DFT results

Ga4Cu5Mg2 (space group Fmmm, no. 69) by DFT-r2SCAN → formation energy -0.1 eV/atom
ZnPdNb (space group Cmcm, no. 63) by DFT-r2SCAN → formation energy -0.3 eV/atom
ZnHg3S4 (space group I-42m, no. 121) by r2SCAN+rVV10 → formation energy -0.4 eV/atom
Al2PtZr6 (space group P-62m, no. 189) by DFT-PBEsol → formation energy -0.5 eV/atom
NiIrPt4Al8 (space group P2/m) by optPBE-vdW → formation energy -0.9 eV/atom
Hf3AgCu2Zn3 (space group P-62m) by WC (remark: doubtful: it includes the strain energy of another functional's geometry) → formation energy -0.2 eV/atom
NiCe2CsS5 (space group Immm, no. 71) by DFT-r2SCAN → formation energy -1.7 eV/atom
HfZr4Zn (space group P4/mmm) by DFT-PBEsol → formation energy -0.1 eV/atom
CaSb6S8I4 (space group P-1, no. 2) by r2SCAN+rVV10 → formation energy -0.6 eV/atom
Ti5CO2N2 (space group C2/m, no. 12) by DFT-r2SCAN → formation energy -2.1 eV/atom
CrZnMg30O32 (space group P4/mmm, no. 123) by r2SCAN+U → formation energy -3.0 eV/atom
V3Ge0.25Al0.75 (space group Pm-3n), random alloy by DFT-r2SCAN → formation energy -0.2 eV/atom
W2ZrTaC4 (space group P2/m, no. 10) by r2SCAN+SOC → formation energy -0.4 eV/atom
Rb3CaCe3Se8 (space group R-3m) by r2SCAN+rVV10 → formation energy -1.9 eV/atom
damiaoite (In2Pt) by LDA+SOC → formation energy -0.5 eV/atom
SnPb4SeTe4 (space group C2/m) by DFT-PBEsol → formation energy -0.4 eV/atom
SnCuAu (space group Imm2, no. 44) by DFT-HSE06 → formation energy -0.1 eV/atom
NbRb2Br2I4 (space group C2/m, no. 12) by BEEF-vdW (remark: doubtful: it includes the strain energy of another functional's geometry) → formation energy -1.3 eV/atom
Cu4La3SrO10 (space group Pm, no. 6) by DFT-r2SCAN → formation energy -2.3 eV/atom
LuLi3P2 (space group P-3m1, no. 164) by DFT-r2SCAN → formation energy -1.1 eV/atom
Zn2MoO7Se (space group P2_1, no. 4) by r2SCAN+D4 → formation energy -1.7 eV/atom
Si3Se4 (space group C2/m) by DFT-r2SCAN → formation energy 0.0 eV/atom
TlGeIO6 (space group P312) by DFT-r2SCAN → formation energy -0.9 eV/atom
Pt2Sn2TiSe10 (space group P3m1, no. 156) by mBEEF (remark: doubtful: it includes the strain energy of another functional's geometry) → formation energy -0.5 eV/atom
Ag2GeS3 (space group P1, no. 1) by SOGGA (remark: doubtful: it includes the strain energy of another functional's geometry) → formation energy -0.1 eV/atom [experiment: Ag2GeS3 (Cmc21): formation enthalpy -198 kJ/mol, or -0.342 eV/atom (298 K, EMF)]
Zn3SrBa2F12 (space group R-3m, no. 166) by DFT-r2SCAN → formation energy -3.3 eV/atom
Fe2Li3SbO6 (space group Cm, no. 8) by r2SCAN+U → formation energy -1.9 eV/atom
HfGa12 (space group Fm-3m) by DFT-r2SCAN → formation energy 0.3 eV/atom
Cu2ZrSc (space group P4/mmm, no. 123) by DFT-r2SCAN → formation energy -0.2 eV/atom
Pd2IrSe6 (space group C2/m) by r2SCAN+rVV10 → formation energy -0.3 eV/atom
Al4Na2O7 (space group P-1, no. 2) by DFT-PBEsol → formation energy -2.8 eV/atom
C14H12N4O4 (space group P-1) by r2SCAN+rVV10 → formation energy -0.2 eV/atom